Calculated properties

monoclinic Ge₂OF₂ (space group #12); r²SCAN+rVV10 shifted to the HSE06 gap; refractive index extrapolated to infinite wavelength: 1.91; electronic dielectric constant: 3.65; n at 589 nm: 1.97; double refraction at long wavelengths: 0.089; birefringence at 589 nm: 0.106; Abbe no.: 21
orthorhombic C₄H₁₄F₅N₂Sc (space group #72); r²SCAN+rVV10; N 2p orbital occupancy per atom: 4.1; occupied N 2p band centre relative to the VBM: -5.20 eV; H 1s orbital occupancy per atom: 0.6; occupied H 1s band centre relative to the VBM: -4.07 eV; Sc 3d orbital occupancy per atom: 1.0; occupied Sc 3d band centre relative to the VBM: -1.87 eV
tetragonal IrPdPt (space group #129); r²SCAN+rVV10; ΔHf: 0.0 eV per atom
tetragonal Sr₂AuGa₇ (space group #115); r2SCAN; N(EF): 0.24 per eV per atom